formula  space group  case  functional  result  experimental value
Pt$_2$CuAl intermetallic  P4/mmm  -  DFT (r2SCAN)  lowest zone-center optical phonon frequency (negative if imaginary) 97.02 1/cm  -
hexagonal Li$_3$P  -  -  DFT (PBEsol)  lowest zone-center optical phonon frequency (negative if imaginary) 132.2 1/cm  -
Bi$_2$S$_3$ (bismuth sulfide)  -  free-standing 2D crystal  WC  lowest zone-center optical phonon frequency (negative if imaginary) 42.43 1/cm  -
moissanite-6H (SiC)  -  -  DFT (PBEsol)  lowest zone-center optical phonon frequency (negative if imaginary) 139.6 1/cm; direction-averaged lattice contribution to the thermal conductivity at room temperature 364.4 W/mK; phonon thermal conductivity κ$_{ph}$ in the plane normal to c at room temperature 413.5 W/mK; c-axis lattice thermal conductivity at room temperature 266.3 W/mK; isotopically pure lattice thermal conductivity κ$_{pure}$ at room temperature, averaged over x, y and z 411.6 W/mK  thermal conductivity 4.9 W/(cm K), or 490 W/(m K) (6H, 298 K), thermal conductivity 4.9 W/(cm K) (6H, single crystal, in the basal plane, 300 K, n-type, N impurity 1e17 per cm3, longitudinal heat flow), thermal conductivity 273 W/(m K) (6H, single crystal, along c, 300 K, semi-insulating)